Calculated properties

Compound & Space group & Theory & ΔE(VB1–VB2) [eV] \\
\hline
monoclinic C$_{10}$H$_{10}$Br$_2$O$_2$ & Cc & r2SCAN+rVV10 & 0.01 \\
orthorhombic Bi$_3$GaSe$_6$ & Cmc2$_1$ & r2SCAN+rVV10 & 0.05 \\
trigonal K2ThI6 & P-31m & r2SCAN+rVV10 & 0.01 \\
monoclinic ZnAu$_2$F$_{12}$ & C2/c & r2SCAN & 0.00 \\
Cs2CuScI6 & Fm-3m & r2SCAN+rVV10 & 0.00 \\
KBiCu2Cl6 & R-3 & r2SCAN+rVV10 & 0.00 \\
monoclinic C$_{12}$H$_8$N$_4$S & C2/c & r2SCAN+rVV10 & 0.00 \\
orthorhombic PbC$_4$N$_6$ & Pnma & r2SCAN & 0.00 \\
monoclinic C$_{13}$H$_{14}$Cl$_2$N$_4$OZn & P2/c & r2SCAN+rVV10 & 0.00 \\
rhombohedral ordered Ba$_{0.5}$Sr$_{0.5}$Se$_{0.5}$S$_{0.5}$ & R3m & r2SCAN+rVV10 & 0.00 \\
rhombohedral K$_4$HgP$_2$ & R-3m & r2SCAN+rVV10 & 0.00 \\
monoclinic Ca$_6$Bi$_3$As & P2$_1$/c & r2SCAN+rVV10 & 0.05 \\
rhombohedral Lu$_6$SeO$_{12}$ & R-3 & r2SCAN & 0.00 \\
hexagonal CsBaSb & P6$_3$/mmc & r2SCAN+rVV10 & 0.80 \\
monoclinic Tl$_3$ErSc$_2$Te$_6$ & C2/m & r2SCAN+rVV10 & 0.92 \\
zircon-type ThGeO$_4$ & - & r2SCAN & 0.00 \\
Ba2LuBiO6 & Fm-3m & r2SCAN & 0.00 \\
rhombohedral LaSc(BO$_3$)$_2$ & R-3 & r2SCAN & 0.19 \\
monoclinic C$_7$H$_7$FN$_2$S & P2$_1$/c & r2SCAN+rVV10 & 0.00 \\
monoclinic K$_2$SiH$_2$F$_4$ & C2/m & r2SCAN & 0.40 \\
olivine-type Ca$_2$GeS$_4$ & - & r2SCAN+rVV10 & 0.00 \\
orthorhombic V$_2$O$_4$(SO$_4$) & Pnma & r2SCAN+rVV10 & 0.00 \\
orthorhombic CsBiNb2O7 & Pmc21 & r2SCAN & 0.09 \\
monoclinic C$_7$H$_8$O$_2$S$_2$ & P2$_1$/c & r2SCAN+rVV10 & 0.00 \\
orthorhombic LiNdTi$_2$O$_6$ & Pmc2$_1$ & r2SCAN & 0.00 \\
monoclinic Rb$_5$SbO$_5$ & C2 & r2SCAN & 0.31 \\
monoclinic Cs$_3$Nb$_2$AsSe$_{11}$ & Cc & r2SCAN+rVV10 & 0.02 \\
triclinic C$_{16}$H$_{18}$OS & P-1 & r2SCAN+rVV10 & 0.29 \\
monoclinic C$_4$H$_8$BNaO$_4$ & C2/c & r2SCAN+rVV10 & 0.31 \\
C10H10BiBr5N2 & P-1 & r2SCAN+rVV10 & 0.01 \\
triclinic TlAuH$_2$Cl$_8$ & P-1 & r2SCAN+rVV10 & 0.17 \\
monoclinic NaSrGaP$_2$ & C2/m & r2SCAN+rVV10 & 0.10 \\